| Crystal | Space group | System | Functional | Remark | Calculated bandgap bowing coefficient b [eV] |
|---|---|---|---|---|---|
| SrScTbS₄ | Pnma | substitutionally disordered alloy | HSE06 hybrid DFT | 4f levels left out | -0.01 |